DFT-PBE run on AlB2-type HfB2 (P6/mmm, #191) finished: cell volume V (Z = 1) = 29.91 Å³
r2SCAN+rVV10 run on NaTl2GaI4 (P2/m, #10) finished: cell volume V (8 atoms) = 301.8 Å³